Br₂Pd [R3̄] was studied in r²SCAN+rVV10, where its lattice thermal conductivity κa at 300 K from r2SCAN BTE calculations equals 0.81 W/mK, its lattice thermal cond. κ_latt ∥ b (T = 300 K, r2SCAN, Boltzmann eq.) equals 0.81 W/mK, its c-axis κ_lat at 300 K from first-principles Boltzmann transport (r²SCAN) equals 0.73 W/mK, its phonon mean free path at 50% cumulative lattice thermal conductivity at 300 K (BTE, r2SCAN) equals 34.8 nm, its directionally averaged lattice thermal conductivity κl at 300 K for a monoisotopic composition (Peierls–Boltzmann equation, r2SCAN) equals 0.79 W/mK and its four-phonon contribution to the total scattering rate of heat-carrying phonons at 300 K (BTE, r2SCAN) equals 13.0 %.

NSm [Fm3̄m] was studied in r2SCAN meta-GGA, where its lattice thermal conductivity κa at 300 K from r2SCAN BTE calculations equals 11.13 W/mK, its lattice thermal cond. κ_latt ∥ b (T = 300 K, r2SCAN, Boltzmann eq.) equals 11.13 W/mK, its c-axis κ_lat at 300 K from first-principles Boltzmann transport (r²SCAN) equals 11.13 W/mK, its phonon mean free path at 50% cumulative lattice thermal conductivity at 300 K (BTE, r2SCAN) equals 10.0 nm, its directionally averaged lattice thermal conductivity κl at 300 K for a monoisotopic composition (Peierls–Boltzmann equation, r2SCAN) equals 11.43 W/mK and its four-phonon contribution to the total scattering rate of heat-carrying phonons at 300 K (BTE, r2SCAN) equals 17.9 %.

Ba3Si6O9N4 [P3] was studied in r2SCAN meta-GGA, where its lattice thermal conductivity κa at 300 K from r2SCAN BTE calculations equals 3.63 W/mK, its lattice thermal cond. κ_latt ∥ b (T = 300 K, r2SCAN, Boltzmann eq.) equals 3.63 W/mK, its c-axis κ_lat at 300 K from first-principles Boltzmann transport (r²SCAN) equals 2.58 W/mK, its phonon mean free path at 50% cumulative lattice thermal conductivity at 300 K (BTE, r2SCAN) equals 39.2 nm, its directionally averaged lattice thermal conductivity κl at 300 K for a monoisotopic composition (Peierls–Boltzmann equation, r2SCAN) equals 3.30 W/mK and its four-phonon contribution to the total scattering rate of heat-carrying phonons at 300 K (BTE, r2SCAN) equals 7.4 %.

Within r2SCAN meta-GGA, CaKNaS₄Si [I2₁2₁2₁] is found to have a lattice thermal conductivity κa at 300 K from r2SCAN BTE calculations of 1.35 W/mK, a lattice thermal cond. κ_latt ∥ b (T = 300 K, r2SCAN, Boltzmann eq.) of 1.61 W/mK, a c-axis κ_lat at 300 K from first-principles Boltzmann transport (r²SCAN) of 1.50 W/mK, a phonon mean free path at 50% cumulative lattice thermal conductivity at 300 K (BTE, r2SCAN) of 13.1 nm, a directionally averaged lattice thermal conductivity κl at 300 K for a monoisotopic composition (Peierls–Boltzmann equation, r2SCAN) of 1.51 W/mK and a four-phonon contribution to the total scattering rate of heat-carrying phonons at 300 K (BTE, r2SCAN) of 8.6 %.

Within r2SCAN meta-GGA, Y2SiTe [R-3m] (remark: without scattering by electrons; metallic, and in good metals electrons carry most of the heat; the lattice part leaves out scattering by electrons, so may be too high) is found to have a lattice thermal conductivity κa at 300 K from r2SCAN BTE calculations of 12.70 W/mK, a lattice thermal cond. κ_latt ∥ b (T = 300 K, r2SCAN, Boltzmann eq.) of 12.70 W/mK, a c-axis κ_lat at 300 K from first-principles Boltzmann transport (r²SCAN) of 13.55 W/mK, a directionally averaged lattice thermal conductivity κl at 300 K for a monoisotopic composition (Peierls–Boltzmann equation, r2SCAN) of 13.74 W/mK and a max. principal κL (300 K, BTE, r2SCAN) of 13.55 W/mK.

Te₃Th [P2₁/m] was studied in r²SCAN+rVV10, where its lattice thermal conductivity κa at 300 K from r2SCAN BTE calculations equals 2.20 W/mK, its lattice thermal cond. κ_latt ∥ b (T = 300 K, r2SCAN, Boltzmann eq.) equals 2.83 W/mK, its c-axis κ_lat at 300 K from first-principles Boltzmann transport (r²SCAN) equals 0.55 W/mK, its phonon mean free path at 50% cumulative lattice thermal conductivity at 300 K (BTE, r2SCAN) equals 27.6 nm, its directionally averaged lattice thermal conductivity κl at 300 K for a monoisotopic composition (Peierls–Boltzmann equation, r2SCAN) equals 1.87 W/mK and its four-phonon contribution to the total scattering rate of heat-carrying phonons at 300 K (BTE, r2SCAN) equals 18.3 %.

Within r2SCAN meta-GGA, BiGaO₆Te [P312] is found to have a lattice thermal conductivity κa at 300 K from r2SCAN BTE calculations of 6.02 W/mK, a lattice thermal cond. κ_latt ∥ b (T = 300 K, r2SCAN, Boltzmann eq.) of 6.02 W/mK, a c-axis κ_lat at 300 K from first-principles Boltzmann transport (r²SCAN) of 4.72 W/mK, a phonon mean free path at 50% cumulative lattice thermal conductivity at 300 K (BTE, r2SCAN) of 23.0 nm, a directionally averaged lattice thermal conductivity κl at 300 K for a monoisotopic composition (Peierls–Boltzmann equation, r2SCAN) of 5.61 W/mK and a four-phonon contribution to the total scattering rate of heat-carrying phonons at 300 K (BTE, r2SCAN) of 7.6 %.

anti-bixbyite Mg₃N₂ was studied in r2SCAN meta-GGA, where its lattice thermal conductivity κa at 300 K from r2SCAN BTE calculations equals 14.47 W/mK, its lattice thermal cond. κ_latt ∥ b (T = 300 K, r2SCAN, Boltzmann eq.) equals 14.47 W/mK, its c-axis κ_lat at 300 K from first-principles Boltzmann transport (r²SCAN) equals 14.47 W/mK, its phonon mean free path at 50% cumulative lattice thermal conductivity at 300 K (BTE, r2SCAN) equals 68.5 nm, its directionally averaged lattice thermal conductivity κl at 300 K for a monoisotopic composition (Peierls–Boltzmann equation, r2SCAN) equals 14.93 W/mK and its four-phonon contribution to the total scattering rate of heat-carrying phonons at 300 K (BTE, r2SCAN) equals 1.7 %.

AsAu₃S₃ [P3̄m1] was studied in r²SCAN+rVV10, where its lattice thermal conductivity κa at 300 K from r2SCAN BTE calculations equals 1.19 W/mK, its lattice thermal cond. κ_latt ∥ b (T = 300 K, r2SCAN, Boltzmann eq.) equals 1.19 W/mK, its c-axis κ_lat at 300 K from first-principles Boltzmann transport (r²SCAN) equals 0.66 W/mK, its phonon mean free path at 50% cumulative lattice thermal conductivity at 300 K (BTE, r2SCAN) equals 10.0 nm, its directionally averaged lattice thermal conductivity κl at 300 K for a monoisotopic composition (Peierls–Boltzmann equation, r2SCAN) equals 1.01 W/mK and its four-phonon contribution to the total scattering rate of heat-carrying phonons at 300 K (BTE, r2SCAN) equals 14.6 %.

Within r²SCAN+rVV10, CsP₃Rb₄Sn [P2₁/c] is found to have a lattice thermal conductivity κa at 300 K from r2SCAN BTE calculations of 0.49 W/mK, a lattice thermal cond. κ_latt ∥ b (T = 300 K, r2SCAN, Boltzmann eq.) of 0.44 W/mK, a c-axis κ_lat at 300 K from first-principles Boltzmann transport (r²SCAN) of 0.46 W/mK, a phonon mean free path at 50% cumulative lattice thermal conductivity at 300 K (BTE, r2SCAN) of 20.4 nm, a directionally averaged lattice thermal conductivity κl at 300 K for a monoisotopic composition (Peierls–Boltzmann equation, r2SCAN) of 0.46 W/mK and a four-phonon contribution to the total scattering rate of heat-carrying phonons at 300 K (BTE, r2SCAN) of 9.2 %.

Cu₂HgS₃SeSn [Cm] was studied in r2SCAN meta-GGA (remark: without scattering by electrons), where its lattice thermal conductivity κa at 300 K from r2SCAN BTE calculations equals 2.01 W/mK, its lattice thermal cond. κ_latt ∥ b (T = 300 K, r2SCAN, Boltzmann eq.) equals 2.05 W/mK, its c-axis κ_lat at 300 K from first-principles Boltzmann transport (r²SCAN) equals 1.61 W/mK, its directionally averaged lattice thermal conductivity κl at 300 K for a monoisotopic composition (Peierls–Boltzmann equation, r2SCAN) equals 1.85 W/mK and its max. principal κL (300 K, BTE, r2SCAN) equals 2.05 W/mK.

Within r2SCAN meta-GGA, CaO₆Sr₂Te [P2₁/c] is found to have a lattice thermal conductivity κa at 300 K from r2SCAN BTE calculations of 2.64 W/mK, a lattice thermal cond. κ_latt ∥ b (T = 300 K, r2SCAN, Boltzmann eq.) of 2.50 W/mK, a c-axis κ_lat at 300 K from first-principles Boltzmann transport (r²SCAN) of 2.86 W/mK, a phonon mean free path at 50% cumulative lattice thermal conductivity at 300 K (BTE, r2SCAN) of 27.9 nm, a directionally averaged lattice thermal conductivity κl at 300 K for a monoisotopic composition (Peierls–Boltzmann equation, r2SCAN) of 2.70 W/mK and a four-phonon contribution to the total scattering rate of heat-carrying phonons at 300 K (BTE, r2SCAN) of 12.0 %.